First-principles data

We ran DFT-PBEsol on ordered LiCl0.5I0.5 in R-3m, #166 and found that its unit cell volume (hexagonal axes) is 259.8 Å³ and its number of atoms in the cell is 12.
When Au3Al2 in I4/mmm, #139 is calculated with PET-OMAD-S (machine-learned potential), the unit cell volume is 162.0 Å³ and the number of atoms in the cell is 10.
We ran PBEsol+D3(BJ) on alpha-cristobalite silica and found that its unit cell volume (12 atoms) is 162.6 Å³.
When GdIrO3 in Pnma, #62 is calculated with DFT-r2SCAN, the unit-cell volume is 233.2 Å³ and the number of atoms in the cell is 20.
We ran DFT-r2SCAN on NaNd4Se5 in I4/m and found that its volume of the unit cell is 530.2 Å³, its number of atoms in the cell is 20 and its volume per atom is 26.51 Å³.
We ran GFN1-xTB (tight binding) on SnC7 in Cm, #8 (remark: doubtful: it relaxed to a cell whose proportions differ from the given one's by over 8%) and found that its cell volume (16 atoms) is 145.1 Å³.
We ran MACE-MPA-0 (machine-learned potential) on thallium nitrite in P3_121, #152 and found that its unit cell volume is 215.8 Å³, its number of atoms in the cell is 12 and its volume per atom is 17.98 Å³.
When rock-salt aluminum nitride is calculated with DFT (LDA), the unit cell volume is 64.86 Å³ and the number of formula units Z is 4.
We ran CAM-B3LYP on copper nitride in Pm-3m, #221 and found that its volume of the conventional unit cell (4 atoms) is 56.32 Å³ and its volume per atom is 14.08 Å³.
When CaTi(BO3)2 in R-3 is calculated with DFT-r2SCAN, the unit cell volume (hexagonal axes) is 313.5 Å³, the number of formula units Z is 3 and the volume per atom is 10.45 Å³.
When FeCo3 in Pm-3m, #221 is calculated with EAM (force field), the unit cell volume is 45.05 Å³ and the number of formula units Z is 1.
When KBiTi2O6 in Amm2, #38 is calculated with SevenNet-l3i5 (machine-learned potential), the unit cell volume is 254.7 Å³ and the number of atoms in the cell is 20.
We ran MACE-MPA-0 (machine-learned potential) on NbAgIn2 in P4/mmm, #123 and found that its conventional cell volume is 78.59 Å³, its number of atoms in the cell is 4 and its volume per atom is 19.65 Å³.
When Mg4Hg4S7Se in P3m1 is calculated with DFT-HSE06, the unit-cell volume (16 atoms) is 396.6 Å³.
When ilmenite-type GeMnO3 is calculated with DFT-PBEsol (remark: not the ground state), the unit cell volume (hexagonal axes) is 313.1 Å³, the number of formula units Z is 6 and the volume per atom is 10.44 Å³.
We ran vdW-DF2 on IrSi2 in Cmce, #64 and found that its volume of the conventional unit cell (24 atoms) is 392.3 Å³.
When Ag3Ga2BiSe6 in C2/m, #12 is calculated with DFT-PBEsol, the unit cell volume is 503.9 Å³ and the number of atoms in the cell is 24.
We ran DFT-r2SCAN on Th2CuSi3 in P-6m2, #187 and found that its unit cell volume (Z = 1) is 121.1 Å³.
When PdNiAuIn2 in P3m1, #156 is calculated with PET-OMat-S (machine-learned potential), the volume of the unit cell (5 atoms) is 93.05 Å³.
We ran DFT-PBEsol on CuGaSTe in I2_12_12_1, #24 and found that its volume of the unit cell is 356.3 Å³, its number of atoms in the cell is 16 and its volume per atom is 22.27 Å³.
When Ga2AlSbAs2 in I-4m2 is calculated with DFT-PBE, the unit cell volume (Z = 2) is 308.1 Å³.
We ran DFT-HSE06 on MgHg2ZnTe4 in Pmm2, #25 and found that its unit cell volume is 266.1 Å³, its number of formula units Z is 1 and its volume per atom is 33.27 Å³.
When PbWO5 in Pm, #6 is calculated with PET-MAD-S 1.6 (machine-learned potential), the cell volume V (Z = 1) is 96.63 Å³ and the volume per atom is 13.80 Å³.
When CsKZn2Cl6 in C2/c, #15 is calculated with r2SCAN+rVV10, the cell volume V is 1224 Å³ and the number of formula units Z is 4.